V₅Ni₃P₄ [Pm, #6] by r²SCAN => total magnetic moment 0.00 μB/formula unit
SrNd2Se4 [I-42d] by PBE (remark: 4f moments left out) => total magnetic moment 0.00 μB/formula unit
RbGdSe2 [P63/mmc] by r²SCAN+rVV10 => total magnetic moment 0.00 μB/formula unit
BaAg2As2 [I4/mmm] by HSE06 => total magnetic moment 0.00 μB/formula unit
Pt₃Zn₅Sn₂ [R-3m, #166] by r²SCAN => total magnetic moment 0.00 μB/formula unit
AlPO₄ [I4₁, #80] by r²SCAN => total magnetic moment 0.00 μB/formula unit
Sr₅Co₂Fe₂O₁₁ [I4/mmm, #139] by r²SCAN => total magnetic moment 0.00 μB/formula unit
Mn₄NCl₅ [I-4, #82] by r²SCAN+U+rVV10 => total magnetic moment 0.00 μB/formula unit
Na₂NiS₂ [Ibam, #72] by r²SCAN => total magnetic moment 0.00 μB/formula unit
VCo₂Si [Fm-3m, #225] by r²SCAN => total magnetic moment 3.0 μB/formula unit
BiFe₃F₁₂ [Im-3m, #229] by PBE+U (remark: another spin order may be lower) => total magnetic moment 4.99 μB/formula unit
CrNi₂ [Fmmm, #69] by PBEsol => total magnetic moment 0.00 μB/formula unit
ThMo₆Se₂S₆ [R-3, #148] by r²SCAN => total magnetic moment 0.00 μB/formula unit
Rb₃Ba₃SbAs₂ [P-62m, #189] by r²SCAN+rVV10 => total magnetic moment 0.00 μB/formula unit
Fe₃Co [P6₃/mmc, #194] by r²SCAN => total magnetic moment 9.99 μB/formula unit
ε-FeSi [P2₁3, #198] by r²SCAN (remark: the magnetic order is undecided) => total magnetic moment 0.00 μB/formula unit
Sr2AuO3 [Immm] by r²SCAN => total magnetic moment 0.00 μB/formula unit
TaCo₄ [I4/m, #87] by PBEsol (remark: another spin order may be lower) => total magnetic moment 3.28 μB/formula unit
Bi₂O₃ [P-3m1, #164] by r²SCAN => total magnetic moment 0.00 μB/formula unit
Y₂Ru₃Ge₅ [Ibam, #72] by r²SCAN+rVV10 => total magnetic moment 0.00 μB/formula unit
CaIn₃Ge₄ [P3, #143] by r²SCAN => total magnetic moment 0.00 μB/formula unit
La₃AgGeS₇ [P6₃, #173] by HSE06 => total magnetic moment 0.00 μB/formula unit
TlCa₂Cl₅ [P2₁/c, #14] by optB88-vdW => total magnetic moment 0.00 μB/formula unit
Ca₂GeO₄ [Pnma, #62] by r²SCAN0 => total magnetic moment 0.00 μB/formula unit
Fe7Ni5 [Cmmm] by r²SCAN => total magnetic moment 23.9 μB/formula unit
VW₂Se₄S₂ [P3m1, #156] by r²SCAN+rVV10 => total magnetic moment 1.03 μB/formula unit
PuPoO₄ [I4₁/amd, #141] by r²SCAN+U => total magnetic moment 4.00 μB/formula unit
Hf₂V₄Si₃C₃ [C2/c, #15] by r²SCAN => total magnetic moment 0.00 μB/formula unit
Se₄SCl₂ [C2, #5] by r²SCAN+rVV10 => total magnetic moment 0.00 μB/formula unit
Li₃Cd₄VS₈ [P-4, #81] by r²SCAN => total magnetic moment 0.00 μB/formula unit
MnNi₃ [Pmmn, #59] by mTASK => total magnetic moment 5.91 μB/formula unit
Ba₃InO [Pm-3m, #221] by r²SCAN+rVV10 => total magnetic moment 0.8 μB/formula unit